Simulation summary

According to r2SCAN meta-GGA, Ta2MoCo (P4/mmm) has a volume-normalized absorption cross section of a small nanosphere in water (400–700 nm) of 9.3 μm²/μm³ and a volume-normalized absorption cross section of a small nanosphere in water (700–1350 nm) of 4.3 μm²/μm³.
At the PBEsol+SOC level, Ni3Sn (Pm-3m) (on the lattice of Ni3Ga) shows a magnetic moment of 0.00 μB/atom.
According to r2SCAN meta-GGA, V2FeNi9 (P4/mmm) has a net magnetization of 0.55 T and a spin polarisation P(E<sub>F</sub>) of 55 %.
At the HSE06 hybrid DFT level, PoO<sub>2</sub> (polonium dioxide) (Fm-3m, no. 225) shows a calculated minimum vertical gap between the valence and conduction bands of 4.19 eV, a calculated band gap including spin-orbit coupling of 1.88 eV and a calculated smallest same-k valence-to-conduction gap with SOC of 3.67 eV.
According to r2SCAN+U, Fe<sub>3</sub>Cr<sub>2</sub>V(PO<sub>4</sub>)<sub>6</sub> (P1, no. 1) has a heat of formation of -2.30 eV per atom.
At the r2SCAN meta-GGA level, ZnGa3ON3 (P1) shows an O 2p orbital occupancy per atom of 5.1, a mean energy of the filled oxygen 2p states measured from the valence band edge of -4.19 eV, a N 2p orbital occupancy per atom of 4.4 and a mean energy of the filled nitrogen 2p states measured from the valence band edge of -2.80 eV.
At the r2SCAN meta-GGA level, Ba<sub>2</sub>MgAg<sub>6</sub>Ga (R-3m, no. 166) shows an EFG V<sub>zz</sub> (Ba) of -5.09 ×10²¹ V/m², an EFG asymmetry parameter η at the Ba site of 0.00, an absolute value of the nuclear quadrupole coupling constant of barium of 29.0 MHz, a highest nuclear quadrupole resonance frequency of barium of 14.5 MHz, an EFG V<sub>zz</sub> (Mg) of -2.21 ×10²¹ V/m² and an EFG asymmetry parameter η at the Mg site of 0.00.
At the r2SCAN meta-GGA level, CaMg14FeO16 (P4/mmm) shows a mean Fe spin magnetic moment including the spin polarization it induces of 3.94 μB.
At the r2SCAN with HSE06 band edges level, nitrogen-site silicon in MgNH (magnesium imide) (P6/m, no. 175) (6k position, (x, y, z) = (0.08, 0.35, 0.5), host decomposition products as atomic reservoirs) (remark: further charges may be stable) shows a defect formation energy of the +3 charge state for E<sub>F</sub> at the valence band edge of 0.52 eV, a defect formation energy of the +2 charge state for E<sub>F</sub> at the valence band edge of 2.32 eV, a defect formation energy of the +1 charge state for E<sub>F</sub> at the valence band edge of 3.96 eV, a defect formation energy of the 0 charge state for E<sub>F</sub> at the valence band edge of 5.84 eV and a defect formation energy of the -1 charge state for E<sub>F</sub> at the valence band edge of 8.70 eV.
According to HISS, Ga3P2As (Cc) has a calculated bandgap energy of 2.42 eV.
According to r2SCAN meta-GGA, PaPt<sub>3</sub> (P6<sub>3</sub>/mmc, no. 194) has a L* value of 74, an a* (CIELAB colour) of 3, a b* (CIELAB color) of -2 and a C*<sub>ab</sub> of 4.
According to r2SCAN meta-GGA, CrRh<sub>4</sub> (I4/m, no. 87) has an EFG V<sub>zz</sub> (Cr) of 0.10 ×10²¹ V/m², an EFG asymmetry parameter η at the Cr site of 0.00, an absolute value of the nuclear quadrupole coupling constant of chromium of 0.368 MHz, a highest nuclear quadrupole resonance frequency of chromium of 0.184 MHz, an EFG V<sub>zz</sub> (Rh) of 0.93 ×10²¹ V/m² and an EFG asymmetry parameter η at the Rh site of 0.97.
According to PET-MAD-S 1.6 (machine-learned potential), BaHgSbH (P4/nmm, no. 129) has a Hill-averaged shear modulus G<sub>H</sub> of 16.73 GPa, a Young's modulus (Voigt–Reuss–Hill average) of 42.93 GPa, an elastic constant C<sub>11</sub> of 60.84 GPa, an elastic constant C<sub>12</sub> of 21.83 GPa, an elastic constant C<sub>13</sub> of 24.86 GPa and an elastic constant C<sub>33</sub> of 38.50 GPa.
According to SevenNet-0 (machine-learned potential), CdPbAsSb (Cc, no. 9) has a min. optical phonon freq. at Γ (imag. as negative) of 32.25 cm^-1.
According to r2SCAN meta-GGA, MgNiRh<sub>4</sub>Al<sub>2</sub> (P4/mmm, no. 123) has an EFG V<sub>zz</sub> (Mg) of -0.07 ×10²¹ V/m², an EFG asymmetry parameter η at the Mg site of 0.00, an absolute value of the nuclear quadrupole coupling constant of magnesium of 0.359 MHz, a highest nuclear quadrupole resonance frequency of magnesium of 0.108 MHz, an EFG V<sub>zz</sub> (Ni) of 1.45 ×10²¹ V/m² and an EFG asymmetry parameter η at the Ni site of 0.00.
At the r2SCAN+rVV10 shifted to the HSE06 gap level, CsCuS<sub>6</sub> (P-1, no. 2) shows a calculated E<sub>onset</sub> − E<sub>g</sub> of 0.23 eV, an E<sub>onset</sub> (direct absorption, α = 10/μm) of 2.84 eV, a direct optical absorption coefficient α at λ = 589 nm of 1.1 per μm and a limiting efficiency of a 0.5-micrometre-thick solar cell based on the direct absorption spectrum of 16.8 %.
According to r2SCAN+U, Co<sub>3</sub>F<sub>8</sub>·2H<sub>2</sub>O (P-1, no. 2) has a hole effective mass m<sub>h</sub>* at 5° from [100] of 15 m_e and a hole effective mass at 20° from [011] of 37 m_e.
At the r2SCAN meta-GGA level, Na<sub>2</sub>MnSnI<sub>6</sub> (R3, no. 146) shows a min. optical phonon freq. at Γ (imag. as negative) of 39.05 cm^-1.
At the r2SCAN + spin-orbit coupling level, BaCr(PO4)2 (P-3) shows a m<sub>orb</sub>(Cr) for M ∥ c of -0.024 μB.
According to r2SCAN meta-GGA, B2 PdIn has a ⟨v_F²⟩^(1/2) of 1.18 ×10⁶ m/s, a ħω_ln of 8.6 meV, an α²F(ω)/ω-weighted RMS phonon energy of 10 meV, an EPC constant λ × second moment of the phonon energy ⟨ω²⟩ of 51 meV², a phonon energy at 50% of the integrated e-ph coupling strength λ of 8.0 meV and a high-energy cut-off of the phonon spectrum of 21 meV.
At the r2SCAN meta-GGA level, Y2WO6 (P42/mnm) shows a largest phonon frequency in the Brillouin zone of 842 cm^-1, a phonon band center of 346 cm^-1, a Debye temperature θ<sub>D</sub> from the average phonon frequency of 664 K, a widest phononic band gap of 70 cm^-1, a ZPE of 64.4 meV/atom and a c<sub>v</sub> at 298 K of 0.380 J/g·K.
According to DFT (PBEsol), Ir<sub>3</sub>PtAl<sub>4</sub> (Pmmm, no. 47) (remark: without LO-TO splitting) has a highest Γ-point phonon frequency of 341 cm^-1.
At the r2SCAN+U level, AlCrF<sub>6</sub> (R-3, no. 148) shows an atomic volume of 11.2 Å³ per atom.
At the r2SCAN meta-GGA level, a (023)-oriented surface of Sc<sub>4</sub>SiS<sub>2</sub> (Cmc2<sub>1</sub>, no. 36) shows a specific surface energy of 1.14 J/m2.